Task: estimate the PBEsol result for Ca3AgIn2 (space group P4/mmm).
Answer: conventional cell volume 157.7 Å³, number of formula units Z 1 and volume per atom 26.29 Å³